## rhombohedral Al6PdY2Si4 (R-3m)
DFT (r2SCAN) results
plasma frequency: 3.93 eV
√⟨v_F²⟩: 7.25 ×10⁵ m/s
λ × ρ_0: 24.3 ×10⁻¹⁶ Ω m²
ħω_p,min: 1.94 eV
largest intraband plasma frequency: 4.61 eV
resistivity–mean free path product along the best axis: 17.9 ×10⁻¹⁶ Ω m²

## orthorhombic ReWNb3 (Cmcm)
DFT (r2SCAN) results
plasma frequency: 5.97 eV
√⟨v_F²⟩: 6.45 ×10⁵ m/s
λ × ρ_0: 9.76 ×10⁻¹⁶ Ω m²
ħω_p,min: 4.77 eV
largest intraband plasma frequency: 6.63 eV
resistivity–mean free path product along the best axis: 8.14 ×10⁻¹⁶ Ω m²

## orthorhombic GaZn2Y (Amm2)
DFT (r2SCAN) results
plasma frequency: 3.79 eV
√⟨v_F²⟩: 5.76 ×10⁵ m/s
λ × ρ_0: 20.9 ×10⁻¹⁶ Ω m²
ħω_p,min: 3.26 eV
largest intraband plasma frequency: 4.21 eV
resistivity–mean free path product along the best axis: 16.6 ×10⁻¹⁶ Ω m²

## tetragonal Sn4Pt3Ba2Ge (P-4m2)
DFT (r2SCAN) results
plasma frequency: 3.47 eV
√⟨v_F²⟩: 5.16 ×10⁵ m/s
λ × ρ_0: 22.9 ×10⁻¹⁶ Ω m²
ħω_p,min: 2.02 eV
largest intraband plasma frequency: 4.00 eV
resistivity–mean free path product along the best axis: 17.9 ×10⁻¹⁶ Ω m²

## trigonal NbTiCP (P-3m1)
DFT (r2SCAN) results
plasma frequency: 2.81 eV
√⟨v_F²⟩: 4.41 ×10⁵ m/s
λ × ρ_0: 28.9 ×10⁻¹⁶ Ω m²
ħω_p,min: 2.76 eV
largest intraband plasma frequency: 2.91 eV
resistivity–mean free path product along the best axis: 28.5 ×10⁻¹⁶ Ω m²

## orthorhombic In2Ag3Ba2 (Cmcm)
DFT (r2SCAN) results
plasma frequency: 3.19 eV
√⟨v_F²⟩: 4.78 ×10⁵ m/s
λ × ρ_0: 25.1 ×10⁻¹⁶ Ω m²
ħω_p,min: 2.85 eV
largest intraband plasma frequency: 3.53 eV
resistivity–mean free path product along the best axis: 22.5 ×10⁻¹⁶ Ω m²

## orthorhombic RhSrBaP (Amm2)
r2SCAN+rVV10 results
plasma frequency: 0.77 eV
√⟨v_F²⟩: 2.16 ×10⁵ m/s
λ × ρ_0: 203 ×10⁻¹⁶ Ω m²
ħω_p,min: 0.55 eV
largest intraband plasma frequency: 1.05 eV
resistivity–mean free path product along the best axis: 142 ×10⁻¹⁶ Ω m²

## LaNi2SbP (P4/nmm)
DFT (r2SCAN) results
plasma frequency: 3.38 eV
√⟨v_F²⟩: 4.58 ×10⁵ m/s
λ × ρ_0: 20.6 ×10⁻¹⁶ Ω m²
ħω_p,min: 2.25 eV
largest intraband plasma frequency: 3.83 eV
resistivity–mean free path product along the best axis: 16.0 ×10⁻¹⁶ Ω m²

## BaSr2Re2O9 (R-3m)
DFT (r2SCAN) results
plasma frequency: 1.57 eV
√⟨v_F²⟩: 1.92 ×10⁵ m/s
λ × ρ_0: 40.6 ×10⁻¹⁶ Ω m²
ħω_p,min: 1.04 eV
largest intraband plasma frequency: 1.77 eV
resistivity–mean free path product along the best axis: 32.5 ×10⁻¹⁶ Ω m²

## La6P2NS3 (C2/m)
r2SCAN+rVV10 results
plasma frequency: 3.08 eV
√⟨v_F²⟩: 4.90 ×10⁵ m/s
λ × ρ_0: 27.1 ×10⁻¹⁶ Ω m²
ħω_p,min: 2.95 eV
largest intraband plasma frequency: 3.16 eV
resistivity–mean free path product along the best axis: 25.8 ×10⁻¹⁶ Ω m²

## monoclinic Sn3GaSr (C2/m)
DFT (r2SCAN) results
plasma frequency: 4.74 eV
√⟨v_F²⟩: 8.02 ×10⁵ m/s
λ × ρ_0: 19.2 ×10⁻¹⁶ Ω m²
ħω_p,min: 2.34 eV
largest intraband plasma frequency: 6.69 eV
resistivity–mean free path product along the best axis: 10.6 ×10⁻¹⁶ Ω m²

## orthorhombic GaBaN (Pmma)
r2SCAN+rVV10 results
plasma frequency: 1.43 eV
√⟨v_F²⟩: 3.27 ×10⁵ m/s
λ × ρ_0: 93.7 ×10⁻¹⁶ Ω m²
ħω_p,min: 1.22 eV
largest intraband plasma frequency: 1.67 eV
resistivity–mean free path product along the best axis: 71.1 ×10⁻¹⁶ Ω m²

## cubic In2Ba6N (Fm-3m)
DFT (r2SCAN) results
plasma frequency: 2.06 eV
√⟨v_F²⟩: 3.29 ×10⁵ m/s
λ × ρ_0: 41.5 ×10⁻¹⁶ Ω m²
degree of transport spin polarisation: -54 %

## cubic ordered Mg0.5Zn0.5Ni (Fm-3m)
DFT (r2SCAN) results
plasma frequency: 6.18 eV
√⟨v_F²⟩: 7.48 ×10⁵ m/s
λ × ρ_0: 10.1 ×10⁻¹⁶ Ω m²
degree of transport spin polarisation: 43 %

## orthorhombic WVNb6 (Amm2)
DFT (r2SCAN) results
plasma frequency: 4.36 eV
√⟨v_F²⟩: 3.60 ×10⁵ m/s
λ × ρ_0: 10.4 ×10⁻¹⁶ Ω m²
ħω_p,min: 3.92 eV
largest intraband plasma frequency: 4.63 eV
resistivity–mean free path product along the best axis: 9.60 ×10⁻¹⁶ Ω m²

## monoclinic Sc5SiO5 (C2/m)
DFT (r2SCAN) results
plasma frequency: 2.64 eV
√⟨v_F²⟩: 4.63 ×10⁵ m/s
λ × ρ_0: 33.6 ×10⁻¹⁶ Ω m²
ħω_p,min: 1.51 eV
largest intraband plasma frequency: 3.93 eV
resistivity–mean free path product along the best axis: 16.0 ×10⁻¹⁶ Ω m²